First-principles data

Ni₂CuIn₂ (P3m1, No. 156) was studied in PBEsol+DMFT, where its Sommerfeld coefficient γ equals 7.960 mJ/(mol K²).
MnNiRhSn (I4̄m2, No. 119) was studied in r²SCAN, where its energy above the hull (EAH) equals 37 meV atom⁻¹, its cohesive energy per atom equals 4.53 eV atom⁻¹, its density of states at the Fermi level equals 0.36 per eV per atom, its bare electronic specific heat coefficient γ equals 3.44 mJ/(mol K²), its density equals 9.54 g/cm3 and its heat of formation with spin-orbit effects included equals -0.386 eV atom⁻¹.
Within PBEsol+DMFT, RhCu (Pm3̄m, No. 221) is found to have a Sommerfeld coefficient γ of 15.486 mJ/(mol K²).
Hf₅TiN₆ (C2/m, No. 12) was studied in r²SCAN, where its energy above the hull (EAH) equals 40 meV atom⁻¹, its cohesive energy per atom equals 7.32 eV atom⁻¹, its density of states at the Fermi level equals 0.32 per eV per atom, its bare electronic specific heat coefficient γ equals 9.1 mJ/(mol K²), its density equals 12.55 g/cm3 and its heat of formation with spin-orbit effects included equals -1.878 eV atom⁻¹.
Within PBEsol+DMFT, BaLaTi₂S₅ (P4/mmm, No. 123) is found to have a Sommerfeld coefficient γ of 11.124 mJ/(mol K²).
EuH₂ (Pnma, No. 62) was studied in r²SCAN, where its 50 K vibrational entropy equals 8.4 J/(mol K), its 100 K vibrational entropy equals 21.3 J/(mol K), its 200 K vibrational entropy equals 38.7 J/(mol K), its 298 K vibrational entropy equals 52.5 J/(mol K), its 600 K vibrational entropy equals 88.5 J/(mol K) and its 1000 K vibrational entropy equals 122.1 J/(mol K).
Within PET-OMAD-S (machine-learned potential), In3GaAl2Sb6 (Pmm2) is found to have a lowest zone-center optical phonon frequency (negative if imaginary) of 35.97 1/cm, a mean coefficient of linear thermal expansion at room temperature of 1.290 ppm/°C, an average Grüneisen parameter at room temperature of 0.141, an isobaric heat capacity C_p at room temperature of 284.4 J/(mol K) and an entropy at 298.15 K of 481.2 J/(mol K).
BaSrNiSbO₆ (F4̄3m, No. 216) (+1% isotropic strain within the (001) plane) was studied in PBEsol+DMFT, where its Sommerfeld coefficient γ equals 11.06 mJ/(mol K²).